{"formula": "monoclinic C₁₂H₁₂CdI₂N₂", "sg": "No. 15", "xc": "r2SCAN+rVV10", "energy above hull [meV/atom]": 145, "cohesive energy [eV/atom]": 4.76, "density [g/cm³]": 2.61, "formation energy with spin-orbit coupling [eV/atom]": -0.121}
{"formula": "triclinic C₁₈H₁₂F₃NO₃", "sg": "No. 2", "xc": "r2SCAN+rVV10 shifted to the HSE06 gap", "refractive index at 589 nm (at 31° from c)": 1.63, "refractive index at 589 nm (at 8° from b)": 1.78, "refractive index at 589 nm (at 33° from a)": 2.15}
{"formula": "tetragonal Co₂B", "sg": "No. 140", "case": "ferromagnetic (001) sheets with alternating magnetization", "xc": "PBEsol+SOC", "net magnetic moment [μB/atom]": 0.00, "measured": "Co2B (Al2Cu type, I4/mcm): saturation moment per atom 0.507 μB (bulk magnetic measurements)"}
{"formula": "cubic ordered Hf₀.₂₅Zr₀.₇₅RuSb", "sg": "No. 215", "xc": "DFT (PBEsol)", "density of states within about 0.4 eV of the Fermi level [states/eV per atom]": 1.079, "shear modulus (Hill average) [GPa]": 51.12, "Young's modulus (Hill average) [GPa]": 137.9, "highest zone-centre vibration of the computed cell [cm⁻¹]": 207.9, "energy of mixing from HfRuSb and ZrRuSb in the F-43m structure [meV/atom]": -0.306, "Poisson's ratio (Hill average)": 0.348}
{"formula": "CaAg2TeS4", "sg": "Imma", "xc": "r2SCAN meta-GGA", "mean Bader basin volume (Ag) [Å³]": 19.0, "mean Bader basin volume (Ca) [Å³]": 12.8, "mean Bader basin volume (Te) [Å³]": 20.5, "mean Bader basin volume (S) [Å³]": 24.8}
{"formula": "CoGaAlS4", "sg": "P4122", "xc": "r2SCAN shifted to the HSE06 gap", "calculated onset above band gap [eV]": 0.01, "onset of direct absorption at 10 per μm [eV]": 2.41, "direct absorption at 589 nm [per μm]": 0.00, "efficiency of an ideal solar cell 0.5 μm thick by direct absorption [%]": 16.6}
{"formula": "SrSnTe2", "sg": "P4/mmm", "xc": "r2SCAN+rVV10", "field gradient Vzz (Sr) [×10²¹ V/m²]": 0.39, "field gradient's asymmetry (Sr)": 0.00, "quadrupole coupling size (Sr) [MHz]": 2.85, "highest NQR line (Sr) [MHz]": 0.474, "field gradient Vzz (Sn) [×10²¹ V/m²]": 1.12, "field gradient's asymmetry (Sn)": 0.00}
{"formula": "huntite-type GdFe₃B₄O₁₂", "case": "structure from r2SCAN with a Hubbard U correction", "xc": "r2SCANh", "calculated least direct gap [eV]": 3.24}
{"formula": "KNaLi2Be4Sb3P", "sg": "Cm", "xc": "PBE0", "calculated band gap [eV]": 1.79}
{"formula": "orthorhombic BiSr₂O₄", "sg": "No. 55", "xc": "r2SCAN, for the best-conducting or the mean polarisation", "photon energy at which transitions between bands give an ε2 of 1 for the best-conducting or the mean polarisation [eV]": 2.27, "energy of the lowest plasmon for the best-conducting or the mean polarisation [eV]": 1.12}
{"formula": "hexagonal Cs₃B₆H₁₂S₄Br", "sg": "No. 186", "xc": "r2SCAN meta-GGA", "hydrostatic bulk modulus [GPa]": 13.1}
{"formula": "monoclinic ordered Sr₀.₂Ca₀.₈O", "sg": "No. 12", "case": "-0.8% (001) biaxial strain", "xc": "DFT (PBEsol)", "lowest optical phonon at the zone centre (negative if imaginary) [cm⁻¹]": 132.2, "mean electronic relative permittivity": 3.872, "long-wavelength refractive index (mean over directions)": 1.968}
{"formula": "tetragonal ZnPt₃Sc₄", "sg": "No. 123", "case": "biaxially strained by +1.6% in the (001) plane, cell otherwise fixed", "xc": "PET-OMat-S (machine-learned potential)", "energy relative to the unstrained cell [meV/atom]": 7.509, "mean in-plane stress, positive in tension [GPa]": 4.008}
{"formula": "orthorhombic La₇GeP₅", "sg": "No. 63", "xc": "r2SCAN+rVV10", "electrons per atom (filled shells, La 5d)": 2.0, "electrons per atom (filled shells, La 4f)": 0.1, "band centre from the Fermi level (filled shells, La 4f) [eV]": -1.86, "electrons per atom (filled shells, Ge 4s)": 1.4, "band centre from the Fermi level (filled shells, Ge 4s) [eV]": -7.51, "electrons per atom (filled shells, Ge 4p)": 3.1}
{"formula": "LaPd7Bi2", "sg": "I4/mmm", "xc": "r2SCAN meta-GGA", "quadrupole coupling size (Bi) [MHz]": 170, "highest NQR line (Bi) [MHz]": 28.3}
{"formula": "Pm-3m PrMg(100) on P42/nmc ZrO2(001)", "xc": "r2SCAN+rVV10", "remark": "this method failed a lab check: work of separation", "work of separation [J/m²]": 1.54}
{"formula": "Li2MgZnAs2", "sg": "P-4m2", "xc": "r2SCAN meta-GGA", "mean electron effective mass [m_e]": 0.28}
{"formula": "triclinic Ga₂Fe₂Te₅", "sg": "No. 2", "xc": "r2SCAN+rVV10", "largest atomic moment [μB]": 2.94, "magnetisation [T]": 0.00, "size of the spin polarisation at Fermi level [%]": 0.00, "lead of parallel spins over the best other order [meV per magnetic atom]": -45}
{"formula": "Si3PH9", "sg": "P21/c", "xc": "r2SCAN+rVV10", "bulk modulus [GPa]": 7}
{"formula": "tetragonal ThOTe", "sg": "No. 129", "xc": "r2SCAN meta-GGA", "remark": "without LO-TO splitting", "highest zone-center phonon frequency [cm-1]": 463}
{"formula": "triclinic WNb₆Ta₂", "sg": "No. 2", "xc": "r2SCAN meta-GGA", "reflectance (450 nm) [%]": 54, "reflectance (550 nm) [%]": 52, "reflectance (633 nm) [%]": 54, "reflectance (650 nm) [%]": 54}
{"formula": "monoclinic La₂LiTe₄", "sg": "No. 11", "xc": "r2SCAN+rVV10", "plasma frequency [eV]": 3.25, "rms Fermi velocity [×10⁵ m/s]": 11.4, "resistivity times mean free path [×10⁻¹⁶ Ω m²]": 57.4, "lowest plasma frequency [eV]": 0.63, "highest plasma frequency [eV]": 5.56, "resistivity times mean free path along best axis [×10⁻¹⁶ Ω m²]": 20.9}
{"formula": "orthorhombic Mn₂HfSiC", "sg": "No. 63", "xc": "r2SCAN meta-GGA", "largest spin moment within a sphere [μB]": 1.72, "best other order less best altermagnet [meV per magnetic atom]": -37}
{"formula": "tetragonal InTm₂Te", "sg": "No. 123", "xc": "r2SCAN+rVV10", "bulk modulus [GPa]": 68}
{"formula": "cubic ZnMn₂Cr", "sg": "No. 225", "xc": "r2SCAN + SOC", "orbital moments (spins along a, Cr) [μB]": -0.018, "orbital moments (spins along a, Mn) [μB]": 0.002}
{"formula": "cubic AlAu", "sg": "No. 221", "case": "at the lattice parameters of PdAl", "xc": "optB88-vdW", "density of states within about 0.2 eV of the Fermi level [states/eV per atom]": 0.304, "mean Fermi velocity [10⁵ m/s]": 10.65}
{"formula": "Ag2Hg2Te3O12", "sg": "P21/c", "xc": "r2SCAN meta-GGA", "nearest neighbours (Te–O) [Å]": 1.85, "nearest neighbours (Hg–O) [Å]": 2.06, "nearest neighbours (Ag–O) [Å]": 2.35}
{"formula": "cubic Sn₂Sc₆N", "sg": "No. 225", "case": "(111) surface, film thickness 10.3 Å", "xc": "r2SCAN meta-GGA", "mean distance to the nearest neighbour [Å]": 2.414, "distance between the film's outermost nuclei [Å]": 7.821, "shortest distance between two atoms [Å]": 2.198}
{"formula": "Rb2TeO4", "sg": "C2/m", "xc": "r2SCAN meta-GGA", "electron density of states mass [m_e]": 0.60, "effective density of conduction states at 300 K [per cm³]": 1.2e+19, "distance to the next conduction band [eV]": 1.05, "hole mass [m_e]": 9.0, "hole density of states mass [m_e]": 6.6, "effective density of valence states at 300 K [per cm³]": 4.3e+20}
{"formula": "tetragonal ordered Cs₂Se₀.₅Te₀.₅", "sg": "No. 123", "xc": "DFT (PBEsol)", "volume [Å³/atom]": 52.1}
{"formula": "orthorhombic CuPtY₂", "sg": "No. 31", "xc": "r2SCAN meta-GGA", "reflectance (450 nm) [%]": 42, "reflectance (550 nm) [%]": 46, "reflectance (633 nm) [%]": 56, "reflectance (650 nm) [%]": 58}
{"formula": "hexagonal RuB", "sg": "No. 187", "xc": "r2SCAN meta-GGA", "mean linear thermal expansion at 300 K [ppm/K]": 5.3, "mean linear thermal expansion from 300 to 1000 K [ppm/K]": 6.6, "fully quasi harmonic thermal expansion at 300 K [ppm/K]": 5.4, "electrons part of thermal expansion [ppm/K]": 0.1, "mean Gruneisen parameter at 300 K": 1.62, "thermal pressure at 300 K [MPa/K]": 5.0}